Computed values

GeV2I6 (C2/m) was studied in r2SCAN+U+rVV10, where its effective hole mass in the layer plane equals 1.6 m_e, its hole density-of-states effective mass equals 2.1 m_e, its NV (300 K) equals 7.9e+19 cm⁻³, its ΔE to next VB (same spin) equals 0.40 eV and its energy separation between the spin-up and spin-down valence-band maxima equals 0.60 eV.